Calculated properties

Task: estimate the r2SCAN meta-GGA result for the gold arsenide AuAs (space group P4$_2$/mmc).
Answer: number of electrons in occupied 5d states per Au atom 9.4, E$_F$-referenced center of mass of the occupied Au 5d partial DOS -4.91 eV, number of electrons in occupied 4s states per As atom 1.8, E$_F$-referenced center of mass of the occupied As 4s partial DOS -11.40 eV, number of electrons in occupied 4p states per As atom 3.6 and E$_F$-referenced center of mass of the occupied As 4p partial DOS -3.67 eV

Q: What does r²SCAN+rVV10 give for the lead indium sulfide PbIn$_2$S$_4$ (space group Pnma)?
A: The κ$_L$ along a at 300 K (BTE, r2SCAN) is 0.62 W m⁻¹ K⁻¹, the r2SCAN lattice thermal conductivity κ$_L$ in the b direction at 300 K from the phonon Boltzmann equation is 1.04 W m⁻¹ K⁻¹, the lattice thermal conductivity along [001] at 300 K obtained by solving the BTE with r2SCAN force constants is 0.60 W m⁻¹ K⁻¹, the mean free path above which phonons carry half of the heat at 300 K (Boltzmann transport, r²SCAN) is 3.0 nm, the average lattice thermal conductivity κ$_L$ at 300 K without isotope scattering (Boltzmann transport equation, r2SCAN) is 0.76 W m⁻¹ K⁻¹ and the four-phonon contribution to the total scattering rate of heat-carrying phonons at 300 K (BTE, r2SCAN) is 19.4 %.